DFT results

Task: estimate the r²SCAN result for ZrRhAs [F-43m, No. 216].
Answer: largest longitudinal component of the piezoelectric stress tensor in any direction 0.12 C/m2, maximum d33 over all directions 0.8 pC/N, largest piezoelectric shear constant d 1.3 pC/N, absolute hydrostatic piezoelectric constant dh 0.0 pC/N, largest longitudinal open-circuit electric field per unit uniaxial stress 4.1 mV m/N and (k_t²)_max 0.0 %

Q: What does r²SCAN+U and HSE06 give for Co4B6O13 [I-43m, No. 217]?
A: The largest longitudinal component of the piezoelectric stress tensor in any direction is 0.14 C/m2, the maximum d33 over all directions is 0.7 pC/N, the largest piezoelectric shear constant d is 1.2 pC/N, the absolute hydrostatic piezoelectric constant dh is 0.0 pC/N, the largest longitudinal open-circuit electric field per unit uniaxial stress is 10.9 mV m/N and the (k_t²)_max is 0.1 %.

Q: What does r²SCAN+U+rVV10 and HSE06 give for Mn2SiO3(OH)2·H2O [Pca21, No. 29]?
A: The largest longitudinal component of the piezoelectric stress tensor in any direction is 0.43 C/m2, the maximum d33 over all directions is 2.8 pC/N, the largest piezoelectric shear constant d is 5.0 pC/N, the absolute hydrostatic piezoelectric constant dh is 4.0 pC/N, the largest longitudinal open-circuit electric field per unit uniaxial stress is 39.8 mV m/N and the (k_t²)_max is 1.6 %.

Q: What does r²SCAN give for Sr3B6O11F2 [P21, No. 4]?
A: The largest longitudinal component of the piezoelectric stress tensor in any direction is 0.24 C/m2, the maximum d33 over all directions is 2.5 pC/N, the largest piezoelectric shear constant d is 5.5 pC/N, the absolute hydrostatic piezoelectric constant dh is 1.1 pC/N, the largest longitudinal open-circuit electric field per unit uniaxial stress is 35.3 mV m/N and the (k_t²)_max is 0.6 %.

Q: What does r²SCAN+rVV10 and r²SCAN give for C14H20Cl2N2Na2O7S2 [C2, No. 5]?
A: The largest longitudinal component of the piezoelectric stress tensor in any direction is 0.07 C/m2, the maximum d33 over all directions is 4.1 pC/N, the largest piezoelectric shear constant d is 7.5 pC/N, the absolute hydrostatic piezoelectric constant dh is 0.3 pC/N, the largest longitudinal open-circuit electric field per unit uniaxial stress is 121 mV m/N and the (k_t²)_max is 0.5 %.

Q: What does r²SCAN+rVV10 and r²SCAN give for Ca2CdAs2 [Cmc21]?
A: The largest longitudinal component of the piezoelectric stress tensor in any direction is 0.87 C/m2, the maximum d33 over all directions is 26.7 pC/N, the largest piezoelectric shear constant d is 34.0 pC/N, the absolute hydrostatic piezoelectric constant dh is 10.4 pC/N, the largest longitudinal open-circuit electric field per unit uniaxial stress is 140 mV m/N and the (k_t²)_max is 8.3 %.

Q: What does r²SCAN give for LiBaB3S6 [Cc, No. 9]?
A: The largest longitudinal component of the piezoelectric stress tensor in any direction is 0.09 C/m2, the maximum d33 over all directions is 4.0 pC/N, the largest piezoelectric shear constant d is 6.5 pC/N, the absolute hydrostatic piezoelectric constant dh is 3.3 pC/N, the largest longitudinal open-circuit electric field per unit uniaxial stress is 70.2 mV m/N and the (k_t²)_max is 0.5 %.

Q: What does r²SCAN and PBEsol+U give for AuGaCr4S8 [F-43m, No. 216]?
A: The largest longitudinal component of the piezoelectric stress tensor in any direction is 0.14 C/m2, the maximum d33 over all directions is 1.6 pC/N, the largest piezoelectric shear constant d is 2.7 pC/N, the absolute hydrostatic piezoelectric constant dh is 0.0 pC/N, the largest longitudinal open-circuit electric field per unit uniaxial stress is 12.5 mV m/N and the (k_t²)_max is 0.1 %.